Simulation summary

orthorhombic CaO3 [No. 41] / LDA (remark: without LO-TO splitting) / highest-frequency Γ mode without LO–TO splitting: 935 cm^-1
La3Ni2Zn7 [R-3m] / r2SCAN / imaginary dielectric function ε_2 (interband only) at 0.5 eV: 102 / imaginary dielectric function ε_2 (interband only) at 0.75 eV: 71 / imaginary dielectric function ε_2 (interband only) at 1 eV: 40 / imaginary dielectric function ε_2 (interband only) at 1.25 eV: 34 / imaginary dielectric function ε_2 (interband only) at 1.5 eV: 30 / imaginary dielectric function ε_2 (interband only) at 2 eV: 25
Cu2InGaSeS3 [P1] / phonons at Γ and the response to a field (r²SCAN) / AMSET input static dielectric constant ε_0: 11.1 / effective polar optical phonon energy: 33 meV
SrTcO3 [Imma] / r²SCAN shifted to the HSE06 gap / refractive index along the a axis at 589 nm: 2.72 / b-axis refractive index at 589 nm: 2.72 / index of refraction for c-polarized light (589 nm): 2.74
baddeleyite (ZrO2), hydrogen–scandium complex (H(i)–Sc(Zr)) / r2SCAN / (0/-2) thermodynamic transition level above the valence band edge: 3.51 eV
olivine-type Mg2SiS4, (100) face, terminated by Mg over 2 S, from the bulk band edges / HSE06 / valence band maximum below the vacuum level: 7.6 eV
tetragonal In2SnS [No. 122] / HSE06+D3 / E_form: -0.2 eV/atom
orthorhombic NaCuZrSeS2 [No. 63] / r2SCAN / E above hull: 8 meV per atom / cohesive energy: 4.53 eV/atom / calculated density: 4.29 g cm⁻³
monoclinic In3Ga4AlSb8 [No. 6] / PBEsol / reflectivity R(λ = 589 nm): 45.98 % / index of refraction n for 589 nm light: 4.822 / optical constant k at λ = 589 nm: 1.345 / index of refraction n for 193 nm light: 0.829 / optical constant k at λ = 193 nm: 2.158
cubic ZrCo2Al [No. 225] / OFR2 / E_form: -0.5 eV/atom
monoclinic C8H22Br2Si3 [No. 15] / HSE06 / computed E_g (direct): 4.94 eV / computed band-gap energy (incl. SOC): 4.91 eV
triclinic C10H12N2O2 [No. 2] / HSE06 / computed E_g (direct): 3.57 eV / computed band-gap energy (incl. SOC): 3.56 eV
PdSi [P4/nmm] / SCAN / mean density of states in a window of roughly ±0.2 eV centred on E_F: 0.230 states/eV per atom / average band velocity magnitude at E_F: 7.370 10⁵ m/s
SrCaIrO6 [P-31c] / r2SCAN / magnetic moment: 0.1 Bohr magnetons per atom
monoclinic Rb2TaNiS4 [No. 15], neutral tantalum vacancy (VTa) / r²SCAN+rVV10 / total magnetic moment difference (cell with one vacancy minus perfect cell): -1 μ_B
orthorhombic RbGeS2 [No. 62] / r2SCAN / bulk modulus K: 18 GPa
triclinic Sr11LaFe6Mo6O36 [No. 1] / r²SCAN+U / G-modulus: 60.9 GPa / Young's modulus (Y): 163 GPa / Poisson coefficient: 0.34 / calculated density: 5.78 g cm⁻³ / bulk modulus: 166 GPa / A_U: 1.2
orthorhombic BaSrAgIn [No. 38] / r2SCAN / R at λ = 450 nm: 43 % / R at λ = 550 nm: 50 % / R at λ = 633 nm: 54 % / R at λ = 650 nm: 55 %
CoBiTe [Pmn21] / HSE06 (remark: without LO-TO splitting) / highest-frequency Γ mode without LO–TO splitting: 260 cm^-1
film of SrS2(100) [I4/mcm] on La2O2S(01-11) [P-3m1] / r²SCAN+rVV10 with HSE06 band edges / valence band offset of SrS2 with respect to La2O2S: 1.39 eV / conduction band offset of SrS2 with respect to La2O2S: -0.31 eV
tetragonal Sc2RhAl [No. 123] / r2SCAN / R at λ = 450 nm: 50 % / R at λ = 550 nm: 53 % / R at λ = 633 nm: 53 % / R at λ = 650 nm: 53 %
tetragonal Sr3Ga2O6 [No. 139] / r²SCAN0 / computed band gap: 4.0 eV
BaSb2O6 [P-31m], holes / r²SCAN+SOC / S at carrier concentration 1e+18 cm⁻³ and T = 300 K: 805 uV/K / S at carrier concentration 1e+19 cm⁻³ and T = 300 K: 607 uV/K / S at carrier concentration 1e+20 cm⁻³ and T = 300 K: 409 uV/K / S at carrier concentration 1e+21 cm⁻³ and T = 300 K: 210 uV/K
tetragonal SrPdIn6 [No. 123] / r2SCAN / Fermi-level DOS projected onto Sr 4d orbitals (per eV per Sr atom): 0.28 / Fermi-level DOS projected onto Pd 4d orbitals (per eV per Pd atom): 0.13 / Fermi-level DOS projected onto In 5s orbitals (per eV per In atom): 0.064 / Fermi-level DOS projected onto In 5p orbitals (per eV per In atom): 0.27
monoclinic Fe8Co2Si [No. 12], gap: HSE06, wavelength: 193, period: 100, width: 30, height: 150 / r²SCAN, with independent particles / thin-film refractive index (n) at λ = 193 nm: 1.37 / film k at 193 nm: 1.62
hexagonal TaPtZn [No. 189] / r2SCAN (remark: metallic, and in good metals electrons carry most of the heat) / ratio of bulk to shear moduli (K/G): 2.28 / longitudinal sound velocity: 4.66 km s⁻¹ / shear sound velocity: 2.45 km s⁻¹ / Debye sound velocity v_D: 2.74 km s⁻¹ / Debye temperature T_D: 328 K / amorphous limit of the lattice thermal conductivity: 0.86 W m-1 K-1
hexagonal NbCrB4 [No. 191] / r²SCAN+SOC / magnetic anisotropy constant K: -0.62 MJ/m³ / MAE: -0.20 meV per magnetic atom
W3Se2S4 [P3m1], electrons / HSE06+SOC / S at carrier concentration 1e+18 cm⁻³ and T = 900 K: -626 uV/K / S at carrier concentration 1e+19 cm⁻³ and T = 900 K: -445 uV/K / S at carrier concentration 1e+20 cm⁻³ and T = 900 K: -252 uV/K / S at carrier concentration 1e+21 cm⁻³ and T = 900 K: -107 uV/K
tetragonal Ti2Pd2Zn2InAl [No. 115] / optB88-vdW (remark: doubtful: it includes the strain energy of another functional's geometry) / E_form: -0.4 eV/atom
monoclinic Ba8Au2Sb [No. 8] / r2SCAN / electric field gradient V_zz at Sb: 5.48 ×10²¹ V/m² / asymmetry parameter of the electric field gradient at Sb: 0.02 / Sb NQCC (absolute value): 71.9 MHz / highest nuclear quadrupole resonance frequency of antimony: 21.6 MHz
Sr2CoWO6 [P21/c] / r²SCAN+U / computed band gap: 2.6 eV
film of NaF(100) [Fm-3m] on BeS(100) [F-43m] / r²SCAN+rVV10 with HSE06 band edges / valence band offset of NaF with respect to BeS: -4.86 eV / conduction band offset of NaF with respect to BeS: -0.0980 eV